Computed values

* Ba$_{2}$La$_{2}$Nd$_{2}$Mg$_{3}$HfTa$_{2}$O$_{18}$ in P$\bar{3}$: r2SCAN (remark: 4f moments left out) total magnetic moment per atom 0.00 Bohr magnetons per atom
* ilmenite nickel titanate: HSEsol static k value 18.1; vs experiment: static permittivity 18 (ceramic)
* ZrPd$_{5}$Pt$_{2}$ in Pbam: r2SCAN DOS at the Fermi level (SOC included) 0.71 per eV per atom
* beta-FeSe in P4/nmm: r2SCAN+rVV10 conduction-band density-of-states effective mass 5.8 m_0, effective density of states in the conduction band at 300 K 3.5e+20 cm^-3, energy separation to the next conduction band of the same spin 0.02 eV, hole effective mass 1.9 m_0, valence-band density-of-states effective mass 3.5 m_0, VB effective density of states at 300 K 1.7e+20 cm^-3
* CoAl6Ge2 in P-6: SCAN DOS within ~0.2 eV of E$_{F}$ 0.307 states/eV per atom
* HfAsO$_{4}$F in C2/m: PBEsol (remark: doubtful) directionally averaged hole effective mass (harmonic mean) 3.723 m_0
* WMoCo in P3m1: r2SCAN mean atomic volume 14.5 Å³ per atom
* Pr$_{2}$Cd$_{3}$Sb$_{4}$ in Cmc2$_{1}$: r2SCAN+rVV10 ρ 7.45 g/cm^3, E$_{hull}$ (compound itself excluded from the hull) 16 meV atom⁻¹, electronic DOS g(E$_{F}$) 0.30 per eV per atom
* CaLa$_{3}$Rh$_{4}$Sn$_{8}$ in Cm: r2SCAN Ca–neighbour distance averaged over the 13 closest atoms 3.430 angstrom, La–neighbour distance averaged over the 13 closest atoms 3.444 angstrom
* 1L-PdS$_{2}$ on a platinum(111) electrode: r2SCAN+rVV10 (remark: the sheet didn't stay whole) rigid work of separation 1.67 J m⁻², interfacial spacing 2.17 angstrom, contact work function 5.84 eV, E$_{vac}$(with sheet) − E$_{vac}$(without sheet) -0.801 eV
* CuMgFeTiO5 in P21: r2SCAN+U shear modulus 41 GPa, Young's modulus of elasticity 113 GPa
* Hf$_{2}$Pd$_{3}$Ag in P4mm, +0.5% uniaxial strain along [001]: HSE06 (remark: without LO-TO splitting) highest optical phonon frequency at Γ 185 cm^-1